Simulation summary

Crystal & Space group & System & measured & Method & Remark & Calculated energy band gap [eV] \\
\hline
Pt$_{5}$SSe$_{8}$Te & P3m1 & (0001)-plane biaxial strain: -1% & - & MN12-SX & doubtful & 0.4 \\
ZrNb$_{5}$C$_{4}$ & P3m1 & - & - & SCAN & - & 0.0 \\
Cs$_{12}$Ag$_{5}$BiCuV$_{5}$Te$_{20}$Se$_{4}$ & F222 & - & - & HSE & - & 0.8 \\
ZrSnO$_{4}$ & I$\bar{4}$m2 & - & - & HSE & - & 4.9 \\
Ca12Cr11TaO48 & C222 & - & - & r²SCANh & - & 0.6 \\
ordered Ba$_{0.75}$Ca$_{0.25}$ & P$\bar{6}$m2 & - & - & HISS & - & 0.0 \\
Sn$_{2}$GeTe$_{3}$ & Immm & - & - & HSE & - & 0.2 \\
Al$_{2}$GeTe & I$\bar{4}$2d & - & - & DD-r²SCANH with spin-orbit coupling & - & 1.6 \\
CdSb$_{2}$ & Pna2$_{1}$ & - & - & M06-SX & - & 1.3 \\
LaPt4Zn & P-6m2 & - & - & r²SCAN & - & 0.0 \\
AuZn$_{5}$ (0 0 1) surface & P2$_{1}$/m & film thickness 11.3 Å & - & GGA-PBEsol & - & 0.0 \\
HfRh$_{2}$Co & P4/mmm & - & - & GGA-PBEsol & - & 0.0 \\
CsKCa2Sb2 & P4mm & - & - & DFT-LDA & - & 1.3 \\
AuIr(SO$_{4}$)$_{2}$ & C2/m & - & - & r²SCAN & - & 1.8 \\
CsLiSeO$_{3}$·2H$_{2}$O & Cm & - & - & HSE & - & 5.9 \\
Cu$_{4}$Ge & Imma & - & - & HSE & - & 0.0 \\
tetragonal barium tungstate & - & - & - & LDA+U & - & 4.7 \\
Pd$_{2}$CuZn$_{6}$ & P6/mmm & - & - & r²SCAN & - & 0.0 \\
KSrMnO$_{4}$ & P2$_{1}$2$_{1}$2$_{1}$ & - & - & HSE & - & 3.4 \\
CaAcAl$_{3}$O$_{7}$ & P2$_{1}$ & - & - & r²SCAN & - & 4.8 \\
tetragonal strontium stannate & - & - & SrSnO3 (Pnma): band gap 3.93 eV & HSE & - & 3.5 \\
silicon carbide (SiC) & P4$_{2}$/mnm & - & SiC (phase not stated): band gap 3.23 eV (one of several polytypes) & HSE & - & 3.0 \\
C$_{8}$H$_{6}$BrN$_{3}$O$_{2}$ & P$\bar{1}$ & at 4 gigapascals & - & r²SCAN0 & - & 4.3 \\
lanthanum indate (LaInO$_{3}$) & P6$_{3}$cm & - & - & HSE & - & 3.6 \\